First-principles data

crystal	symmetry	system	theory	surface energy [J/m²]
CsHg2Cl5	P21/m	(11-1) surface	r²SCAN+rVV10	0.25
monoclinic Sn₃HfO₈(20-1)	P2/m	-	DFT (r2SCAN)	1.24
orthorhombic Bi₃Sr₆O(110)	Cmc2₁	-	r²SCAN+rVV10	0.54
orthorhombic NiLaO₃(001)	Pnma	terminated by 2 O, with O beneath	DFT (r2SCAN)	1.40
BaSr3O4	Cmmm	(130) surface, ending in half a plane of BaSr over O	DFT (r2SCAN)	0.89
Au8CuIn2	Immm	(001) surface, 11.8 Å film	DFT-PBEsol	1.00
tetragonal PtRh₃Mn₄(201)	P4/mmm	-	DFT (r2SCAN)	1.97
InGeTaS5	P-1	(1-11) surface, ending in S over 2 S	DFT (r2SCAN)	0.16
tetragonal Mo₅Si₂As(001)	I4/mcm	-	DFT (r2SCAN)	1.33
hexagonal TaAlN₂(10-11)	P6₃/mmc	-	DFT (r2SCAN)	2.59
InSn2Sb	Pmmn	(011) surface	r²SCAN+rVV10	0.68
Ti4O5	I4/m	(130) surface	DFT (r2SCAN)	1.13